Task: estimate the GGA-PBEsol result for Cu3Au-type PtCu3.
Answer: bulk modulus B_0 199 GPa

Q: What does r²SCAN+rVV10 give for La3YTe6 (Pnnm)?
A: The energy above hull (E_hull) is 0.0 meV per atom, the crystal binding energy relative to isolated atoms is 5.04 eV atom⁻¹, the ρ_calc is 6.28 g/cm³ and the ΔH_f (incl. SOC) is -1.830 eV atom⁻¹.

Q: What does r²SCAN+U give for Li2CuO2 (Immm)?
A: The bulk modulus B_0 is 100 GPa.

Task: estimate the r²SCAN and r²SCAN+rVV10 result for Sr3SnSe4 (Pmm2, #25).
Answer: static relative permittivity 26.4

Q: What does GGA-PBEsol give for Ag2CoNiAl4 (P4mm, #99)?
A: The aggregate shear-wave velocity V_S is 2.751 km s⁻¹ and the θ_D from elastic constants is 383.8 K.

Q: What does r2SCAN meta-GGA give for Ti6ZnAs2 (P-62m, #189)?
A: The shear modulus of elasticity is 78.3 GPa, the Young modulus is 198 GPa, the Poisson's ratio ν is 0.26, the ρ_calc is 5.78 g/cm³, the bulk modulus under hydrostatic loading is 138 GPa and the Ranganathan–Ostoja-Starzewski anisotropy index is 0.20.

Task: estimate the r²SCAN+rVV10 result for RbTlAu2I4 (I222, #23).
Answer: energy above hull (E_hull) 44 meV per atom, crystal binding energy relative to isolated atoms 2.69 eV atom⁻¹, ρ_calc 6.50 g/cm³ and ΔH_f (incl. SOC) -0.564 eV atom⁻¹

Task: estimate the PBEsol+D3(BJ) result for Mg2SSe (I-42d, #122) (remark: doubtful: it includes the strain energy of another functional's geometry).
Answer: heat of formation -1.33 eV atom⁻¹

Q: What does r2SCAN meta-GGA give for As as a dilute alloying solute in Co7NiSi16 (Fm-3m, #225) (remark: it replaces Si)?
A: The solution energy referenced to the solute chemical potential at saturation is 0.68 eV and the solute misfit volume is 3.1 Å³ per solute atom.

Q: What does HSE06 hybrid DFT give for a Ge-on-Ga substitution in a-O-Ga (40 at.% Ga, balance O) (remark: this method failed its lab check; a learned potential made the glass)?
A: The standard deviation of the thermodynamic transition level ε(0/-1) with respect to the VBM, over sites is 0.35 eV and the standard deviation of the thermodynamic transition level ε(+1/-1) with respect to the VBM, over sites is 0.27 eV.

Task: estimate the HSEsol result for the (11-20) surface of Ba2AgSi (R3m) (4.6 Å film) (remark: doubtful: it includes the strain energy of another functional's geometry).
Answer: surface energy σ 0.56 J/m^2

Task: estimate the r²SCAN+rVV10 with HSE06 band edges result for a BiOI(001)/ThOS(001) junction.
Answer: E_v(BiOI) - E_v(ThOS) -0.793 eV and E_c(BiOI) - E_c(ThOS) -0.630 eV

Task: estimate the r2SCAN meta-GGA result for YScO3 (Ibca, #73).
Answer: calculated bandgap energy 4.54 eV
Experiment gives YScO3 (phase not stated) a band gap of 5.8 eV (film, co-sputtered on Ge).

Task: estimate the r²SCAN+rVV10 result for Au(111) grown on CaMoO4(101), fit 2 (remark: this method failed a lab check: work of separation).
Answer: work per unit area to separate the interface into two free surfaces 0.581 J/m^2

Q: What does r²SCAN+rVV10 give for MgZn3Te2SSe (Amm2, #38)?
A: The mean atomic volume is 25.3 Å³/atom.

Task: estimate the r²SCAN+U result for CuMnVO4 (Cmcm, #63).
Answer: main component V_zz of the EFG tensor at Cu -6.46 ×10²¹ V/m², η_Q(Cu) 0.77, Cu NQCC (absolute value) 34.4 MHz, Cu NQR frequency ν_NQR (highest line) 18.8 MHz, main component V_zz of the EFG tensor at Mn -0.57 ×10²¹ V/m² and η_Q(Mn) 0.04